Crystal, Space group, Functional, Result
Ti4CO, P2/m, MACE-MPA-0 (machine-learned potential), lowest zone-center optical phonon frequency (negative if imaginary) 167.3 cm⁻¹
ZrZn7, P4/mmm, r²SCAN, ⟨q_Bader⟩(Zr) 1.25 e; ⟨q_Bader⟩(Zn) -0.18 e